AlMgCuSe3 (Cm, monoclinic)
functional: DFT (r2SCAN)
conventional cell volume (12 atoms): 277.2 Å³
volume per atom: 23.10 Å³

calcite-type AlBO3 (R-3c)
functional: MACE-MPA-0 (machine-learned potential)
conventional cell volume (hexagonal axes, Z = 6): 247.5 Å³